Formula & Space group & System & Functional & CBM depth below vacuum [eV] \\
\hline
Zr2NiS4(010) surface & Cm, monoclinic & film 3.6 angstroms in thickness & SG4 & 4.37 \\
AgAlSeS & Cc & (110) surface, ending in S over Al, from the bulk band edges & r2SCAN & 4.11 \\